First-principles data

## Bi1 Fe1 O6 Tl2 (space group C2/c, monoclinic)
r2SCAN+U results
V_zz(Tl): 20.8 ×10²¹ V/m²
EFG asymmetry parameter η at the Tl site: 0.71
V_zz(Bi): -36.7 ×10²¹ V/m²
EFG asymmetry parameter η at the Bi site: 0.52
magnitude of the Bi quadrupole coupling constant: 375 MHz
highest nuclear quadrupole resonance frequency of bismuth: 61.1 MHz

## Ba1 Ni3 Si2 (space group P6₃/mmc, hexagonal)
r2SCAN results
V_zz(Ba): -20.6 ×10²¹ V/m²
EFG asymmetry parameter η at the Ba site: 0.00
magnitude of the Ba quadrupole coupling constant: 117 MHz
highest nuclear quadrupole resonance frequency of barium: 58.7 MHz
V_zz(Si): 1.49 ×10²¹ V/m²
EFG asymmetry parameter η at the Si site: 0.00

## Br1 Cd3 I2 P1 (space group Pm, monoclinic)
r2SCAN+rVV10 results
V_zz(P): 1.14 ×10²¹ V/m²
EFG asymmetry parameter η at the P site: 0.35
V_zz(Br): -17.5 ×10²¹ V/m²
EFG asymmetry parameter η at the Br site: 0.11
magnitude of the Br quadrupole coupling constant: 131 MHz
highest nuclear quadrupole resonance frequency of bromine: 65.6 MHz

## Al4 Rh1 Si2 Sr1 (space group P4/mmm, tetragonal)
r2SCAN results
V_zz(Al): 2.55 ×10²¹ V/m²
EFG asymmetry parameter η at the Al site: 0.75
magnitude of the Al quadrupole coupling constant: 9.02 MHz
highest nuclear quadrupole resonance frequency of aluminum: 2.49 MHz
V_zz(Si): 1.75 ×10²¹ V/m²
EFG asymmetry parameter η at the Si site: 0.00